Calculated properties

[r²SCAN] Ag2NiSc6 (Amm2, #38): energy above hull = 68 meV/atom, cohesive energy = 4.03 eV/atom, states at Fermi level = 1.02 per eV per atom, unenhanced Sommerfeld coefficient = 21.69 mJ/(mol K²), density = 4.77 g/cm³
[r²SCAN] NiZn4Zr (Pmma, #51): energy above hull = 25 meV/atom, cohesive energy = 2.99 eV/atom, states at Fermi level = 0.47 per eV per atom, unenhanced Sommerfeld coefficient = 6.60 mJ/(mol K²), density = 7.68 g/cm³
[r²SCAN+rVV10] Pt2Bi2Te (P21/m): energy above hull = 96 meV/atom, cohesive energy = 4.20 eV/atom, states at Fermi level = 0.45 per eV per atom, unenhanced Sommerfeld coefficient = 5.25 mJ/(mol K²), density = 12.3 g/cm³, formation energy with spin-orbit coupling = -0.167 eV/atom
[r²SCAN] GaMnNi6 (P4/mmm, #123): energy above hull = 4 meV/atom, cohesive energy = 4.48 eV/atom, states at Fermi level = 0.50 per eV per atom, unenhanced Sommerfeld coefficient = 9.36 mJ/(mol K²), density = 8.90 g/cm³
[r²SCAN] Ni2NbSn (P63/mmc): energy above hull = 41 meV/atom, cohesive energy = 4.99 eV/atom, states at Fermi level = 0.69 per eV per atom, unenhanced Sommerfeld coefficient = 6.48 mJ/(mol K²), density = 9.20 g/cm³, formation energy with spin-orbit coupling = -0.244 eV/atom [measured: Ni2NbSn (AlCu2Mn type, Fm-3m): density 9.34 g/cm³ (powder, X-ray density); Ni2NbSn (Heusler, Fm-3m): Sommerfeld coefficient 5.16 mJ/(mol K²)]
[r²SCAN] IrPtZr4 (P4/mcc, #124): energy above hull = 20 meV/atom, cohesive energy = 6.70 eV/atom, states at Fermi level = 1.05 per eV per atom, unenhanced Sommerfeld coefficient = 14.76 mJ/(mol K²), density = 10.28 g/cm³, formation energy with spin-orbit coupling = -0.776 eV/atom
[r²SCAN] CoIn5Tm (P4/mmm, #123): energy above hull = 1 meV/atom, states at Fermi level = 0.34 per eV per atom, unenhanced Sommerfeld coefficient = 5.53 mJ/(mol K²), density = 8.80 g/cm³
[r²SCAN] SrAgGa (P-6m2): energy above hull = 59 meV/atom, cohesive energy = 2.89 eV/atom, states at Fermi level = 0.57 per eV per atom, unenhanced Sommerfeld coefficient = 4.05 mJ/(mol K²), density = 5.70 g/cm³
[r²SCAN] GaNi8Sb2 (C2/m, #12): energy above hull = 105 meV/atom, cohesive energy = 4.19 eV/atom, states at Fermi level = 0.75 per eV per atom, unenhanced Sommerfeld coefficient = 19.4 mJ/(mol K²), density = 9.34 g/cm³, formation energy with spin-orbit coupling = -0.087 eV/atom
[r²SCAN+rVV10] Y5Se5S2 (C2/m): energy above hull = 0.0 meV/atom, cohesive energy = 5.70 eV/atom, states at Fermi level = 0.13 per eV per atom, unenhanced Sommerfeld coefficient = 3.7 mJ/(mol K²), density = 5.05 g/cm³
[r²SCAN+rVV10] Na2Rb3S6U (C2/m, #12): energy above hull = 88 meV/atom, cohesive energy = 3.77 eV/atom, states at Fermi level = 0.79 per eV per atom, unenhanced Sommerfeld coefficient = 22.3 mJ/(mol K²), density = 3.69 g/cm³, formation energy with spin-orbit coupling = -1.354 eV/atom
[r²SCAN] Ga (C2/m, #12): energy above hull = 87 meV/atom, cohesive energy = 2.75 eV/atom, states at Fermi level = 0.33 per eV per atom, unenhanced Sommerfeld coefficient = 0.79 mJ/(mol K²), density = 6.39 g/cm³ [measured: Ga (Cmce): cohesive energy 272 kJ/mol (heat of sublimation); Ga (orthorhombic, Cmce): Sommerfeld coefficient 0.6 mJ/(mol K²), density 5.9 g/cm³ (293 K)]
[r²SCAN] As4Hf2Ni4Ti (Pm, #6): energy above hull = 13 meV/atom, cohesive energy = 5.09 eV/atom, states at Fermi level = 0.21 per eV per atom, unenhanced Sommerfeld coefficient = 5.5 mJ/(mol K²), density = 9.21 g/cm³, formation energy with spin-orbit coupling = -0.774 eV/atom
[r²SCAN+rVV10] In3SbTe2 (I4/mmm, #139): energy above hull = 51 meV/atom, cohesive energy = 2.93 eV/atom, states at Fermi level = 0.29 per eV per atom, unenhanced Sommerfeld coefficient = 4.14 mJ/(mol K²), density = 6.93 g/cm³, formation energy with spin-orbit coupling = -0.305 eV/atom
[r²SCAN] RuTa2Zr2 (I4/mmm, #139): energy above hull = 86 meV/atom, cohesive energy = 6.94 eV/atom, states at Fermi level = 0.97 per eV per atom, unenhanced Sommerfeld coefficient = 11.45 mJ/(mol K²), density = 11.5 g/cm³, formation energy with spin-orbit coupling = -0.228 eV/atom
[r²SCAN] AuBi2Pd8 (C2/m, #12): energy above hull = 34 meV/atom, cohesive energy = 3.89 eV/atom, states at Fermi level = 0.42 per eV per atom, unenhanced Sommerfeld coefficient = 11.0 mJ/(mol K²), density = 12.95 g/cm³, formation energy with spin-orbit coupling = -0.143 eV/atom